germanium monoxide (space group Cmce, #64); rev-vdW-DF2; cell volume 240.9 Å³; number of atoms in the cell 16
CuInSe2 (space group P-4m2); DFT (PBE); volume of the unit cell (Z = 1) 101.7 Å³
Cs3Rb2Br5 (space group C2/m); r2SCAN+rVV10; unit cell volume 883.2 Å³; number of formula units Z 2; volume per atom 44.16 Å³
Na2 O8 Te1 Ti2 (space group C2/m, #12); r2SCAN+rVV10; cell volume V (Z = 6) 988.3 Å³; volume per atom 12.67 Å³